Computed values

Within r2SCAN+rVV10 with HSE06 band edges, the Hf(10-10) (P63/mmc)/LuNbO4(010) (C2/c) contact (remark: this method failed a lab check: a barrier's change between two metals on one substrate) is found to have a Schottky barrier Φn of 0.63 eV and a Schottky barrier Φp of 4.57 eV.
Within r2SCAN+rVV10 with HSE06 band edges, the Cu(111) (Fm-3m)/CuInS2(101) (I-42d) contact (remark: this method failed a lab check: a barrier's change between two metals on one substrate) is found to have a Schottky barrier Φn of 0.257 eV and a Schottky barrier Φp of 0.931 eV.
Within r2SCAN with HSE06 band edges, Nb3Au deposited on Ge(110) (remark: this method failed its lab check) is found to have a Schottky barrier Φn of 0.56 eV and a Schottky barrier Φp of 0.09 eV.
Zr(0001) on YF3(001) (β-YF3 structure) was studied in r2SCAN+rVV10 with HSE06 band edges, where its Schottky barrier Φn equals 3.16 eV.
Within r2SCAN+rVV10 with HSE06 band edges, the ZrGe2(010) (Cmcm)/Ba2SnO4(001) (I4/mmm) contact (remark: this method failed a lab check: a barrier's change between two metals on one substrate) is found to have a Schottky barrier Φn of 0.97 eV and a Schottky barrier Φp of 3.45 eV.
Sn deposited on ZnO(10-10) was studied in r2SCAN with HSE06 band edges (remark: this method failed its lab check), where its Schottky barrier Φn equals -0.08 eV and its Schottky barrier Φp equals 2.58 eV.
Fm-3m Al(111) on Pmmm KAuO2(011), fit 2 was studied in r2SCAN+rVV10 with HSE06 band edges (remark: this method failed a lab check: a barrier's change between two metals on one substrate), where its Schottky barrier Φn equals 0.857 eV and its Schottky barrier Φp equals 2.04 eV.
Within r2SCAN with HSE06 band edges, CrSi deposited on 3C-SiC(110) (remark: this method failed its lab check) is found to have a Schottky barrier Φn of 0.69 eV and a Schottky barrier Φp of 1.53 eV.